Simulation summary

[PBEsol] tetragonal V5CuFe4 (space group P4/mmm, no. 123): volume of the conventional unit cell (10 atoms) = 115.9 Å³, volume per atom = 11.59 Å³
[PBEsol] tetragonal TaZr2 (space group I4/mmm, no. 139): volume of the conventional unit cell (6 atoms) = 124.0 Å³
[PET-OMAD-S+D3(BJ) (machine-learned potential)] β-Ga2Se3: volume of the conventional unit cell = 460.4 Å³, number of atoms in the cell = 20, volume per atom = 23.02 Å³
[rev-vdW-DF2] cubic RbClO4 (space group F-43m): volume of the conventional unit cell (Z = 4) = 442.1 Å³, volume per atom = 18.42 Å³
[r²SCAN+rVV10] rhombohedral TlScS2 (space group R-3m, no. 166): volume of the conventional unit cell (hexagonal axes, 12 atoms) = 274.4 Å³
[LDA] monoclinic VP2 (space group C2/m, no. 12): volume of the conventional unit cell (12 atoms) = 156.1 Å³
[rVV10] monoclinic CdHgS2 (space group C2, no. 5): volume of the conventional unit cell = 562.8 Å³, number of formula units Z = 6
[PBEsol] monoclinic Cd2Sn2SiO8 (space group C2/m, no. 12): volume of the conventional unit cell (Z = 2) = 336.0 Å³
[PET-OMAD-S (machine-learned potential)] HAlO2 (space group Pmn21): volume of the conventional unit cell (Z = 2) = 56.08 Å³, volume per atom = 7.011 Å³
[PBEsol] CoNi4 (space group I4/m): volume of the conventional unit cell (10 atoms) = 103.8 Å³, volume per atom = 10.38 Å³
[r²SCAN+rVV10] cubic Ba2TiMnO6 (space group Fm-3m, no. 225) (remark: not the ground state): volume of the conventional unit cell = 486.1 Å³, number of atoms in the cell = 40, volume per atom = 12.15 Å³
[r²SCAN] trigonal AlB2As3 (space group P3m1, no. 156): volume of the conventional unit cell = 99.77 Å³, number of formula units Z = 1
[LDA] tetragonal SrCa2Cu (space group P4mm, no. 99): volume of the conventional unit cell = 123.2 Å³, number of formula units Z = 1
[r²SCAN+rVV10] trigonal ordered RbSe0.25S0.75 (space group P31m, no. 157): volume of the conventional unit cell = 837.6 Å³, number of atoms in the cell = 24
[r²SCAN] tetragonal Li2HfTiPt2In2 (space group P-4m2, no. 115): volume of the conventional unit cell = 131.3 Å³, number of formula units Z = 1, volume per atom = 16.41 Å³
[r²SCAN] SmErO3 (space group Pnma): volume of the conventional unit cell = 283.6 Å³, number of atoms in the cell = 20
[r²SCAN] orthorhombic K2AgNbS4 (space group Fddd, no. 70): volume of the conventional unit cell (Z = 8) = 1787 Å³, volume per atom = 27.92 Å³
[PBEsol] tetragonal TiNbO4 (space group P-4m2, no. 115): volume of the conventional unit cell (6 atoms) = 60.33 Å³
[PBEsol] rock-salt HgTe (space group Fm-3m): volume of the conventional unit cell = 216.8 Å³, number of formula units Z = 4
[SevenNet-0 (machine-learned potential)] tetragonal BaAgCuAs2 (space group P4/nmm, no. 129): volume of the conventional unit cell (10 atoms) = 218.3 Å³
[LDA] rhombohedral KLiTlP (space group R3m, no. 160): volume of the conventional unit cell (hexagonal axes) = 295.5 Å³, number of atoms in the cell = 12, volume per atom = 24.63 Å³
[PBEsol] orthorhombic Zr5Al3 (space group Fmmm, no. 69): volume of the conventional unit cell (32 atoms) = 630.2 Å³
[r²SCAN+U+rVV10] MnSiO3 (space group P21/c): volume of the conventional unit cell = 452.0 Å³, number of formula units Z = 8
[PET-MAD-S 1.6+D3(BJ) (machine-learned potential)] tetragonal CsSrH2F (space group P4/mmm, no. 123): volume of the conventional unit cell = 109.9 Å³, number of atoms in the cell = 5